Simulation summary

Compound  Symmetry  Functional  Undoped Seebeck coefficient (600 K) [μV/K]  Undoped Seebeck coefficient (900 K) [μV/K]
cubic Hf3N4  I-43d  r2SCAN + SOC  -380  -266